Calculated properties

orthorhombic BaEr2S4 (Pnma); r²SCAN; shear modulus: 37.0 GPa; E-modulus: 93.8 GPa; Poisson's coefficient ν: 0.27; crystal density: 5.65 g/cm3; bulk modulus: 66.9 GPa; elastic anisotropy index Aᵁ: 0.08
orthorhombic Tb7HfS12 (Pnnm); r2SCAN+rVV10; shear modulus: 47 GPa; E-modulus: 119 GPa
rhombohedral AlTi3O6 (R-3); r²SCAN; shear modulus: 70 GPa; E-modulus: 188 GPa
orthorhombic CsCuRhF6 (Imma); r²SCAN; shear modulus: 14.1 GPa; E-modulus: 39.0 GPa; Poisson's coefficient ν: 0.39; crystal density: 4.86 g/cm3; bulk modulus: 55.5 GPa; elastic anisotropy index Aᵁ: 11
tetragonal NdMn2GeSi (I4mm); r²SCAN; shear modulus: 62 GPa; E-modulus: 150 GPa
orthorhombic Sr2Ca3Mg (Cmmm); r²SCAN; shear modulus: 8.4 GPa; E-modulus: 21.6 GPa; Poisson's coefficient ν: 0.28; crystal density: 2.04 g/cm3; bulk modulus: 16.4 GPa; elastic anisotropy index Aᵁ: 2.7
hexagonal SmMn6Sn6 (P6/mmm); r²SCAN; shear modulus: 47.4 GPa; E-modulus: 114 GPa; Poisson's coefficient ν: 0.20; crystal density: 7.63 g/cm3; bulk modulus: 61.9 GPa; elastic anisotropy index Aᵁ: 0.06
rhombohedral TaNb2C2 (R-3m); r²SCAN; shear modulus: 148 GPa; E-modulus: 373 GPa; Poisson's coefficient ν: 0.26; crystal density: 10.1 g/cm3; bulk modulus: 264 GPa; elastic anisotropy index Aᵁ: 0.45
orthorhombic RhSbTe (Pca21); r²SCAN; shear modulus: 72.1 GPa; E-modulus: 178 GPa; Poisson's coefficient ν: 0.24; crystal density: 8.72 g/cm3; bulk modulus: 113 GPa; elastic anisotropy index Aᵁ: 0.20 [measured: RhSbTe (pyrite type): density 8.96 g/cm³ (298 K, X-ray density)]
triclinic SrAg2CoF8 (P1); r2SCAN+U; shear modulus: 18.5 GPa; E-modulus: 50.4 GPa; Poisson's coefficient ν: 0.36; crystal density: 5.18 g/cm3; bulk modulus: 59.9 GPa; elastic anisotropy index Aᵁ: 4.6
orthorhombic Ti3Pd2In3 (Immm); r²SCAN; shear modulus: 46.6 GPa; E-modulus: 123 GPa; Poisson's coefficient ν: 0.32; crystal density: 8.12 g/cm3; bulk modulus: 115 GPa; elastic anisotropy index Aᵁ: 1.3
monoclinic Pd5Si2 (C2/c); r²SCAN; shear modulus: 33 GPa; E-modulus: 94 GPa
hexagonal SrNi3Zn2 (P6/mmm); r²SCAN; shear modulus: 53.6 GPa; E-modulus: 137 GPa; Poisson's coefficient ν: 0.28; crystal density: 7.12 g/cm3; bulk modulus: 104 GPa; elastic anisotropy index Aᵁ: 0.09
orthorhombic SrCaSi (Pnma); r²SCAN; shear modulus: 25 GPa; E-modulus: 61 GPa
tetragonal ScTi4Co5 (P4/mmm); r²SCAN; shear modulus: 85.9 GPa; E-modulus: 215 GPa; Poisson's coefficient ν: 0.25; crystal density: 6.40 g/cm3; bulk modulus: 146 GPa; elastic anisotropy index Aᵁ: 0.00
monoclinic Cr2TaS6 (C2/m); r2SCAN+rVV10; shear modulus: 20.8 GPa; E-modulus: 52.9 GPa; Poisson's coefficient ν: 0.27; crystal density: 4.60 g/cm3; bulk modulus: 32.4 GPa; elastic anisotropy index Aᵁ: 6.1